Calculated properties

1. Zn6AuZr2 (P-3m1, No. 164): DFT (r2SCAN) reflectivity for light of wavelength 450 nm 50 %, reflectivity for light of wavelength 550 nm 52 %, reflectivity for light of wavelength 633 nm 56 %, reflectivity for light of wavelength 650 nm 56 %
2. Co3VSc2 (P6_3/mmc, No. 194): DFT (r2SCAN) reflectivity for light of wavelength 450 nm 60 %, reflectivity for light of wavelength 550 nm 57 %, reflectivity for light of wavelength 633 nm 58 %, reflectivity for light of wavelength 650 nm 58 %
3. Ni4NdSi (Cmmm, No. 65): DFT (r2SCAN) reflectivity for light of wavelength 450 nm 53 %, reflectivity for light of wavelength 550 nm 60 %, reflectivity for light of wavelength 633 nm 63 %, reflectivity for light of wavelength 650 nm 64 %
4. InNi2Ti2 (P4_2/mnm, No. 136): DFT (r2SCAN) reflectivity for light of wavelength 450 nm 54 %, reflectivity for light of wavelength 550 nm 56 %, reflectivity for light of wavelength 633 nm 62 %, reflectivity for light of wavelength 650 nm 62 %
5. TiNiPtIn (F-43m): DFT (r2SCAN) reflectivity for light of wavelength 450 nm 50 %, reflectivity for light of wavelength 550 nm 47 %, reflectivity for light of wavelength 633 nm 53 %, reflectivity for light of wavelength 650 nm 52 %
6. BaMg2Pt3 (P6/mmm): DFT (r2SCAN) reflectivity for light of wavelength 450 nm 46 %, reflectivity for light of wavelength 550 nm 51 %, reflectivity for light of wavelength 633 nm 64 %, reflectivity for light of wavelength 650 nm 66 %
7. Ti5VC4 (C2/m): DFT (r2SCAN) reflectivity for light of wavelength 450 nm 45 %, reflectivity for light of wavelength 550 nm 46 %, reflectivity for light of wavelength 633 nm 52 %, reflectivity for light of wavelength 650 nm 54 %
8. NiZrSiP (P4/nmm, No. 129): DFT (r2SCAN) reflectivity for light of wavelength 450 nm 47 %, reflectivity for light of wavelength 550 nm 46 %, reflectivity for light of wavelength 633 nm 53 %, reflectivity for light of wavelength 650 nm 54 %
9. InMgSc (P-62m, No. 189): DFT (r2SCAN) reflectivity for light of wavelength 450 nm 55 %, reflectivity for light of wavelength 550 nm 58 %, reflectivity for light of wavelength 633 nm 62 %, reflectivity for light of wavelength 650 nm 62 %
10. InZn4Pt3La2 (P-4m2, No. 115): DFT (r2SCAN) reflectivity for light of wavelength 450 nm 43 %, reflectivity for light of wavelength 550 nm 52 %, reflectivity for light of wavelength 633 nm 60 %, reflectivity for light of wavelength 650 nm 61 %
11. Rh2CoZr6 (Amm2, No. 38): DFT (r2SCAN) reflectivity for light of wavelength 450 nm 54 %, reflectivity for light of wavelength 550 nm 55 %, reflectivity for light of wavelength 633 nm 58 %, reflectivity for light of wavelength 650 nm 59 %
12. Pd2TaTi (P4/mmm, No. 123): DFT (r2SCAN) reflectivity for light of wavelength 450 nm 45 %, reflectivity for light of wavelength 550 nm 56 %, reflectivity for light of wavelength 633 nm 64 %, reflectivity for light of wavelength 650 nm 65 %
13. AgIrMg3 (Cmcm, No. 63): DFT (r2SCAN) reflectivity for light of wavelength 450 nm 50 %, reflectivity for light of wavelength 550 nm 57 %, reflectivity for light of wavelength 633 nm 65 %, reflectivity for light of wavelength 650 nm 66 %
14. IrAl2 (Cmcm): DFT (r2SCAN) reflectivity for light of wavelength 450 nm 37 %, reflectivity for light of wavelength 550 nm 40 %, reflectivity for light of wavelength 633 nm 42 %, reflectivity for light of wavelength 650 nm 43 %
15. GaNi5Sc6 (Cmmm, No. 65): DFT (r2SCAN) reflectivity for light of wavelength 450 nm 40 %, reflectivity for light of wavelength 550 nm 34 %, reflectivity for light of wavelength 633 nm 34 %, reflectivity for light of wavelength 650 nm 35 %
16. AlIr3La2Si4 (P-4m2, No. 115): DFT (r2SCAN) reflectivity for light of wavelength 450 nm 40 %, reflectivity for light of wavelength 550 nm 45 %, reflectivity for light of wavelength 633 nm 49 %, reflectivity for light of wavelength 650 nm 51 %
17. Ag6MgCa (Pmm2, No. 25): DFT (r2SCAN) reflectivity for light of wavelength 450 nm 74 %, reflectivity for light of wavelength 550 nm 84 %, reflectivity for light of wavelength 633 nm 86 %, reflectivity for light of wavelength 650 nm 87 %
18. PtMg (P4/mmm, No. 123): DFT (r2SCAN) reflectivity for light of wavelength 450 nm 64 %, reflectivity for light of wavelength 550 nm 69 %, reflectivity for light of wavelength 633 nm 70 %, reflectivity for light of wavelength 650 nm 71 %
19. AgSbSeS (P4/mmm, No. 123): DFT (r2SCAN) reflectivity for light of wavelength 450 nm 60 %, reflectivity for light of wavelength 550 nm 65 %, reflectivity for light of wavelength 633 nm 60 %, reflectivity for light of wavelength 650 nm 60 %
20. ZnRh2Cr (P4/mmm, No. 123): DFT (r2SCAN) reflectivity for light of wavelength 450 nm 57 %, reflectivity for light of wavelength 550 nm 64 %, reflectivity for light of wavelength 633 nm 63 %, reflectivity for light of wavelength 650 nm 64 %
21. Sn4Pd8Sc3Y (R-3m, No. 166): DFT (r2SCAN) reflectivity for light of wavelength 450 nm 33 %, reflectivity for light of wavelength 550 nm 42 %, reflectivity for light of wavelength 633 nm 54 %, reflectivity for light of wavelength 650 nm 56 %
22. W3B (Cmcm, No. 63): DFT (r2SCAN) reflectivity for light of wavelength 450 nm 53 %, reflectivity for light of wavelength 550 nm 55 %, reflectivity for light of wavelength 633 nm 57 %, reflectivity for light of wavelength 650 nm 57 %
23. CuYBaSi3 (Fmmm, No. 69): DFT (r2SCAN) reflectivity for light of wavelength 450 nm 45 %, reflectivity for light of wavelength 550 nm 43 %, reflectivity for light of wavelength 633 nm 44 %, reflectivity for light of wavelength 650 nm 45 %
24. Ag3PtCa4 (Pm, No. 6): DFT (r2SCAN) reflectivity for light of wavelength 450 nm 51 %, reflectivity for light of wavelength 550 nm 62 %, reflectivity for light of wavelength 633 nm 61 %, reflectivity for light of wavelength 650 nm 61 %
25. Pd8Al2Sb (Imm2): DFT (r2SCAN) reflectivity for light of wavelength 450 nm 53 %, reflectivity for light of wavelength 550 nm 57 %, reflectivity for light of wavelength 633 nm 57 %, reflectivity for light of wavelength 650 nm 56 %
26. Ga6PtPdBa2 (R-3m, No. 166): DFT (r2SCAN) reflectivity for light of wavelength 450 nm 61 %, reflectivity for light of wavelength 550 nm 60 %, reflectivity for light of wavelength 633 nm 62 %, reflectivity for light of wavelength 650 nm 61 %
27. CuPd5Sc2 (Pbam, No. 55): DFT (r2SCAN) reflectivity for light of wavelength 450 nm 69 %, reflectivity for light of wavelength 550 nm 61 %, reflectivity for light of wavelength 633 nm 56 %, reflectivity for light of wavelength 650 nm 56 %
28. Ga5CuSc3 (P-62m, No. 189): DFT (r2SCAN) reflectivity for light of wavelength 450 nm 53 %, reflectivity for light of wavelength 550 nm 53 %, reflectivity for light of wavelength 633 nm 54 %, reflectivity for light of wavelength 650 nm 54 %
29. AlAu2Pd5 (I4/mmm, No. 139): DFT (r2SCAN) reflectivity for light of wavelength 450 nm 58 %, reflectivity for light of wavelength 550 nm 64 %, reflectivity for light of wavelength 633 nm 66 %, reflectivity for light of wavelength 650 nm 66 %
30. Ag5Ba2Ge3 (P-4m2, No. 115): DFT (r2SCAN) reflectivity for light of wavelength 450 nm 53 %, reflectivity for light of wavelength 550 nm 58 %, reflectivity for light of wavelength 633 nm 57 %, reflectivity for light of wavelength 650 nm 56 %
31. Sn3CuNb12 (Pmmm, No. 47): DFT (r2SCAN) reflectivity for light of wavelength 450 nm 55 %, reflectivity for light of wavelength 550 nm 57 %, reflectivity for light of wavelength 633 nm 62 %, reflectivity for light of wavelength 650 nm 62 %
32. NdIr3B2 (P6/mmm): DFT (r2SCAN) reflectivity for light of wavelength 450 nm 46 %, reflectivity for light of wavelength 550 nm 55 %, reflectivity for light of wavelength 633 nm 57 %, reflectivity for light of wavelength 650 nm 56 %